| formula | symmetry | theory | result |
|---|---|---|---|
| cubic K2InCuCl6 | Fm-3m, No. 225 | DFT-r2SCAN | cell volume V (Z = 4) 1009 Å³ |
| Cu7Zn4Ge | P-1 | r2SCAN+rVV10 | cell volume V (Z = 1) 147.1 Å³ |
| hcp Gd | P63/mmc | r2SCAN0 | cell volume V (2 atoms) 70.66 Å³ |
| hexagonal Y3Co8Sn4 | P63mc, No. 186 | DFT-r2SCAN | cell volume V (Z = 2) 512.7 Å³ |
| monoclinic SrZn2Cl6 | C2/m, No. 12 | DFT-PBEsol | cell volume V (Z = 2) 503.9 Å³ |
| orthorhombic Ba2CuRhN2 | Pmmm, No. 47 | DFT-PBEsol | cell volume V 116.3 Å³; number of atoms in the cell 6; volume per atom 19.38 Å³ |
| orthorhombic MgCN2 | Pnma, No. 62 | r2SCAN+rVV10 | cell volume V 167.1 Å³; number of atoms in the cell 16 |
| cubic AgPb | Pm-3m, No. 221 | EAM (force field) | cell volume V 46.29 Å³; number of atoms in the cell 2 |
| monoclinic AlGa2Si3P3 | Cm, No. 8 | DFT-PBEsol | cell volume V 726.6 Å³; number of formula units Z 4; volume per atom 20.18 Å³ |
| orthorhombic HfTiO4 | Cmmm, No. 65 | DFT-HSE06 | cell volume V (12 atoms) 135.9 Å³; volume per atom 11.33 Å³ |
| trigonal GaAlNAs | P3m1, No. 156 | DFT-PBEsol | cell volume V 64.12 Å³; number of formula units Z 1 |
| orthorhombic Sr2Zn2Al | Immm, No. 71 | DFT-HSE06 | cell volume V (Z = 2) 272.5 Å³ |
| tetragonal SnGeTe4 | P-42c, No. 112 | DFT-PBEsol | cell volume V (12 atoms) 407.3 Å³; volume per atom 33.95 Å³ |
| hexagonal YZn3C2 | P6/mmm, No. 191 | DFT-PBEsol | cell volume V 75.43 Å³; number of atoms in the cell 6 |
| orthorhombic CaIrIn3Ga | Pmma, No. 51 | DFT-r2SCAN | cell volume V 265.7 Å³; number of atoms in the cell 12; volume per atom 22.14 Å³ |
| cubic TlLi2Sb | Fm-3m, No. 225 | r2SCAN+D3(BJ) | cell volume V (Z = 4) 338.2 Å³ |